Simulation summary

BaPt₂Zn₂ (I4/mmm) | PET-OMAD-S (machine-learned potential) | conventional cell volume (Z = 2): 203.2 Å³